First-principles data

orthorhombic Sr₄Ag₃Zn in Pmm2
functional: DFT (r2SCAN)
real relative permittivity (n² − k²) at 633 nm: -8.3
imaginary part of the dielectric constant at a wavelength of 633 nm: 9.7

monoclinic SrRhZn₃ in C2/m
functional: DFT (r2SCAN)
real relative permittivity (n² − k²) at 633 nm: -6.8
imaginary part of the dielectric constant at a wavelength of 633 nm: 12

Nb2CoSi2 in Immm
functional: DFT (r2SCAN)
real relative permittivity (n² − k²) at 633 nm: 4.9
imaginary part of the dielectric constant at a wavelength of 633 nm: 23

Hf3IrCu2Al3 in P-62m
functional: DFT (r2SCAN)
real relative permittivity (n² − k²) at 633 nm: 3.7
imaginary part of the dielectric constant at a wavelength of 633 nm: 19

monoclinic Mg₂Pd₈Bi in C2/m
functional: DFT (r2SCAN)
real relative permittivity (n² − k²) at 633 nm: -7.8
imaginary part of the dielectric constant at a wavelength of 633 nm: 19

tetragonal Rh₂NbGa in I4/mmm
functional: DFT (r2SCAN)
real relative permittivity (n² − k²) at 633 nm: 15
imaginary part of the dielectric constant at a wavelength of 633 nm: 24

Zr2Ni2Pd2InAl in P-4m2
functional: DFT (r2SCAN)
real relative permittivity (n² − k²) at 633 nm: 5.8
imaginary part of the dielectric constant at a wavelength of 633 nm: 14

orthorhombic BaAgIn₄ in Cmcm
functional: DFT (r2SCAN)
real relative permittivity (n² − k²) at 633 nm: -17
imaginary part of the dielectric constant at a wavelength of 633 nm: 18

tetragonal TiVIr₆ in P4/mmm
functional: DFT (r2SCAN)
real relative permittivity (n² − k²) at 633 nm: 7.6
imaginary part of the dielectric constant at a wavelength of 633 nm: 48

LaWN3 in Amm2
functional: DFT (r2SCAN)
real relative permittivity (n² − k²) at 633 nm: 11
imaginary part of the dielectric constant at a wavelength of 633 nm: 3.2

MgZr2Ga2 in P4/mbm
functional: DFT (r2SCAN)
real relative permittivity (n² − k²) at 633 nm: -2.8
imaginary part of the dielectric constant at a wavelength of 633 nm: 23

Ti3MoRh2 in P4/mmm
functional: DFT (r2SCAN)
real relative permittivity (n² − k²) at 633 nm: -2.5
imaginary part of the dielectric constant at a wavelength of 633 nm: 29

orthorhombic Ag₄Au₃In in Immm
functional: DFT (r2SCAN)
real relative permittivity (n² − k²) at 633 nm: -16
imaginary part of the dielectric constant at a wavelength of 633 nm: 4.9

cubic NbMnRuSn in F4̄3m
functional: DFT (r2SCAN)
real relative permittivity (n² − k²) at 633 nm: 12
imaginary part of the dielectric constant at a wavelength of 633 nm: 22

cubic Mg₇Au in Fm3̄m
functional: DFT (r2SCAN)
real relative permittivity (n² − k²) at 633 nm: -29
imaginary part of the dielectric constant at a wavelength of 633 nm: 12

rhombohedral CeEuN₂ in R3̄m
functional: DFT (r2SCAN)
real relative permittivity (n² − k²) at 633 nm: 9.3
imaginary part of the dielectric constant at a wavelength of 633 nm: 6.0

orthorhombic NiCu₃Al₂ in Cmmm
functional: DFT (r2SCAN)
real relative permittivity (n² − k²) at 633 nm: -0.47
imaginary part of the dielectric constant at a wavelength of 633 nm: 11

orthorhombic YNi₅Al₇ in Imm2
functional: DFT (r2SCAN)
real relative permittivity (n² − k²) at 633 nm: -1.0
imaginary part of the dielectric constant at a wavelength of 633 nm: 16

CaZn2 in P6/mmm
functional: DFT (r2SCAN)
real relative permittivity (n² − k²) at 633 nm: -14
imaginary part of the dielectric constant at a wavelength of 633 nm: 6.5

Zr3In in Pm-3m
functional: DFT (r2SCAN)
real relative permittivity (n² − k²) at 633 nm: -1.4
imaginary part of the dielectric constant at a wavelength of 633 nm: 21

tetragonal ordered LaSe₀.₅S₀.₅ in P4/mmm
functional: r2SCAN+rVV10
real relative permittivity (n² − k²) at 633 nm: -2.3
imaginary part of the dielectric constant at a wavelength of 633 nm: 2.2

hexagonal MoRhP₂ in P6₃/mmc
functional: DFT (r2SCAN)
real relative permittivity (n² − k²) at 633 nm: 12
imaginary part of the dielectric constant at a wavelength of 633 nm: 18

ScNiRu2C in P4/mmm
functional: DFT (r2SCAN)
real relative permittivity (n² − k²) at 633 nm: 5.3
imaginary part of the dielectric constant at a wavelength of 633 nm: 23

orthorhombic BaNiZn₄ in Immm
functional: DFT (r2SCAN)
real relative permittivity (n² − k²) at 633 nm: -6.2
imaginary part of the dielectric constant at a wavelength of 633 nm: 15